Task: estimate the DFT-LDA result for SrGeSe$_2$ in Cm, no. 8.
Answer: volume of the conventional unit cell 210.7 Å³ and number of formula units Z 2

Task: estimate the DFT (PBEsol) result for zinc(II) selenide in P3m1, no. 156.
Answer: volume of the conventional unit cell (Z = 8) 357.8 Å³

Q: What does DFT (r2SCAN) give for Sc4TiN4 in I4/m?
A: The volume of the conventional unit cell is 221.4 Å³ and the number of atoms in the cell is 18.

Q: What does DFT (r2SCAN) give for scandium orthoaluminate in Pm-3m, no. 221?
A: The volume of the conventional unit cell (5 atoms) is 47.00 Å³ and the volume per atom is 9.400 Å³.